Calculated properties

| formula | space group | method | remark | magnetic moment per formula unit [μB] |
|---|---|---|---|---|
| Cu2SiSe3 | Imm2, No. 44 | r2SCAN | - | 0.00 |
| Rh2NiSb | I4/mmm, No. 139 | HISS | other calculations of this phase find no net moment | 1.66 |
| Hf6ON2 | P-31m, No. 162 | r2SCAN+rVV10 | - | 0.00 |
| HfPd5 | Cmmm, No. 65 | r2SCAN | - | 0.00 |